Simulation summary

We ran r²SCAN+SOC on HfPdCuGa2 (space group I-4m2, tetragonal) and found that its unit cell volume is 159.1 Å³, its number of formula units Z is 2 and its volume per atom is 15.91 Å³.
When CuAg2TeS3I (space group Cm) is calculated with PBE, the unit cell volume (16 atoms) is 405.8 Å³.
We ran PET-OMat-S (machine-learned potential) on hcp Ta (space group P63/mmc, hexagonal) and found that its unit cell volume (2 atoms) is 37.53 Å³ and its volume per atom is 18.77 Å³.
When PbUSn2S6 (space group R3, rhombohedral) is calculated with r²SCAN+rVV10, the volume of the unit cell (hexagonal axes) is 790.8 Å³ and the number of atoms in the cell is 30.
We ran r²SCAN on vacancy-ordered double perovskite K2SnBr6 (space group Fm-3m, cubic) and found that its cell volume is 1207 Å³, its number of formula units Z is 4 and its volume per atom is 33.53 Å³.
We ran r²SCAN on La2SnO (space group Cmcm, orthorhombic) and found that its unit cell volume is 443.2 Å³, its number of formula units Z is 4 and its volume per atom is 27.70 Å³.
When MnNi6Zn5 (space group Cmmm, orthorhombic) is calculated with r²SCAN, the unit cell volume is 279.8 Å³, the number of atoms in the cell is 24 and the volume per atom is 11.66 Å³.
We ran r²SCAN+D3(BJ)-ATM on K2PtSb2 (space group Cmcm, orthorhombic) and found that its unit cell volume (Z = 4) is 641.4 Å³ and its volume per atom is 32.07 Å³.
When TiSi2C3 (space group P3m1, trigonal) is calculated with PET-OMAD-S (machine-learned potential), the unit cell volume (6 atoms) is 67.26 Å³.
When Ca2LaS3 (space group P-3m1) is calculated with r²SCAN+SOC, the cell volume (Z = 1) is 143.3 Å³ and the volume per atom is 23.89 Å³.
We ran r²SCAN on TiCu2Al2 (space group I4/mmm) and found that its volume of the unit cell is 140.4 Å³ and its number of atoms in the cell is 10.
We ran r²SCAN on TaVAuC (space group P-3m1, trigonal) and found that its unit cell volume (Z = 2) is 110.1 Å³.
We ran MACE-MPA-0 (machine-learned potential) on AgAl5 (space group Pmmm) and found that its conventional cell volume (6 atoms) is 99.65 Å³.
When Cs2TaBr6 (space group I4/mmm, tetragonal) is calculated with r²SCAN+rVV10, the unit-cell volume (Z = 2) is 612.4 Å³.
When Sc4PdNi3 (space group R-3m, rhombohedral) is calculated with r²SCAN, the unit cell volume (hexagonal axes, 24 atoms) is 388.5 Å³.
We ran PBEsol on Cd2Ge2BiAs3 (space group C2) and found that its unit cell volume (16 atoms) is 431.7 Å³.
We ran MS0 on YSeS (space group P1, triclinic) and found that its unit-cell volume is 150.2 Å³ and its number of formula units Z is 2.
We ran r²SCAN on La2Pd5Si3 (space group Cmc21, orthorhombic) and found that its cell volume is 764.0 Å³ and its number of formula units Z is 4.
We ran BEEF-vdW on SrCa3S4 (space group Cmmm, orthorhombic) and found that its conventional cell volume is 398.0 Å³, its number of formula units Z is 2 and its volume per atom is 24.87 Å³.
We ran r²SCAN on AgZn2InS4 (space group I-4, tetragonal) and found that its unit cell volume is 349.8 Å³, its number of formula units Z is 2 and its volume per atom is 21.86 Å³.
We ran PBEsol on SmRh2Ge2 (space group I4/mmm, tetragonal) and found that its cell volume V (Z = 2) is 177.3 Å³.
We ran MACE-MPA-0 (machine-learned potential) on Mg3ZnO4 (space group C2/m) and found that its cell volume V is 156.1 Å³ and its number of atoms in the cell is 16.
We ran r²SCAN+SOC on CuAsS (space group P-3m1, trigonal) and found that its unit cell volume is 115.3 Å³ and its number of atoms in the cell is 6.
We ran r²SCAN on CoPd3Si8 (space group Pm-3m) and found that its volume of the conventional unit cell is 178.9 Å³ and its number of atoms in the cell is 12.